DFT results

WMoS4, sheet, +4% biaxial strain in its plane by DFT-PBE → computed E_gap 0.88 eV
Hg2ZnSe3 (P3m1) by DFT (r2SCAN) → crystallographic density Dx 7.144 g/cm3, mean distance to the closest neighbouring atom 2.563 Å, lattice parameter along the a axis 4.239 Å, length of lattice vector c 10.51 Å, average nearest-neighbor distance at the 4-coordinate Se site 2.610 Å